DFT results

CrTaNb (Imma) was studied in MACE-MPA-0 (machine-learned potential), where its unit-cell volume equals 196.1 Å³ and its number of formula units Z equals 4.